Compound	Space group	Case	Functional	Remark	Result
KGa2VO6	C2/c	-	r2SCAN meta-GGA	-	absolute value of the nuclear quadrupole coupling constant of gallium 13.7 MHz; highest pure quadrupole resonance frequency of gallium 7.60 MHz; zz component of the V electric-field-gradient tensor in its principal axis system -2.07 ×10²¹ V/m²; asymmetry parameter of the electric field gradient at V 0.75; absolute value of the nuclear quadrupole coupling constant of vanadium 2.60 MHz; highest pure quadrupole resonance frequency of vanadium 0.523 MHz
In₂GaN₃	P3m1	-	HISS	-	calculated Eg^dir 1.788 eV
V₅GaC₂	Immm	-	r2SCAN meta-GGA	-	partial DOS of V 3d states at EF per eV and V atom 0.56; partial DOS of Ga 4s states at EF per eV and Ga atom 0.008; partial DOS of Ga 4p states at EF per eV and Ga atom 0.092; partial DOS of C 2p states at EF per eV and C atom 0.051
CsBaAsS4	Pnma	-	r²SCAN+rVV10	-	energy above the ground-state hull 0.0 meV per atom; cohesive energy 3.91 eV atom⁻¹; density ρ 3.82 g/cm³
CrMoO₄	I4₁md	-	r²SCAN+U and HSE06	-	second-order elastic constant C11 458 GPa; second-order elastic constant C12 47.2 GPa; second-order elastic constant C13 160 GPa; second-order elastic constant C33 402 GPa; second-order elastic constant C44 126 GPa; second-order elastic constant C66 52.6 GPa
TlAcCl	R3̄m	-	r²SCAN+rVV10 shifted to the HSE06 gap	-	long-wavelength refractive index 3.72; ε∞ 13.9; refractive index at a wavelength of 589 nm 4.64; optical anisotropy Δn in the long-wavelength limit 0.539; birefringence Δn at 589 nm 0.047; photon energy at which the direct absorption coefficient reaches 1 μm⁻¹ 1.19 eV
tetragonal MgF₂(100)/cubic SnTe(100) heterojunction	-	-	r²SCAN+rVV10 with HSE06 band edges	-	valence band offset of MgF₂ with respect to SnTe -7.27 eV; conduction band offset of MgF₂ with respect to SnTe 2.10 eV
La₂PdAl₂ (110)	C2/m	8.4 Å thick film	GGA-PBEsol	-	electron work function 3.33 eV
La4RuAg	F-43m	-	r2SCAN meta-GGA	metallic, and in good metals electrons carry most of the heat	B/G 5.34; longitudinal sound velocity 2.90 km s⁻¹; S-wave velocity VS 1.12 km s⁻¹; Debye velocity 1.27 km s⁻¹; θD 123 K; amorphous limit of the lattice thermal conductivity 0.30 W/(m·K)
Ca₂AsH	P4/nmm	keeping the Ca₂SbH lattice	GGA-PBEsol	-	bulk modulus 28 GPa
RuIr3O8	Immm	-	r2SCAN meta-GGA	-	free-carrier plasma frequency 3.01 eV; vF,rms 2.95 ×10⁵ m/s; product of electrical resistivity ρ and carrier mean free path λ 17.5 ×10⁻¹⁶ Ω m²; lowest plasma frequency ωp 2.58 eV; highest plasma frequency ωp in any direction 3.32 eV; ρ0λ along the best axis 16.3 ×10⁻¹⁶ Ω m²
BaRhPtIn₂	P4/nmm	-	r2SCAN meta-GGA	-	imaginary part of the interband dielectric function at 0.5 eV 57; imaginary part of the interband dielectric function at 0.75 eV 38; imaginary part of the interband dielectric function at 1 eV 35; imaginary part of the interband dielectric function at 1.25 eV 29; imaginary part of the interband dielectric function at 1.5 eV 24; imaginary part of the interband dielectric function at 2 eV 16